r2SCAN+rVV10 gives RhAsS (space group Pca21) a cell volume V of 194.2 Å³, a number of atoms in the cell of 12 and a volume per atom of 16.18 Å³. r2SCAN+rVV10 predicts that C22H34MnN6O12 (space group P-1) has a cell volume of 645.8 Å³ and a number of formula units Z of 1. r²SCAN predicts that Pb4AlSb3O13 (space group R3m) has a volume of the unit cell (hexagonal axes) of 849.2 Å³ and a number of formula units Z of 3. rMS-RPBEl predicts that Mn2Co3Si (space group P63/mmc) has a unit cell volume of 145.2 Å³, a number of formula units Z of 2 and a volume per atom of 12.10 Å³.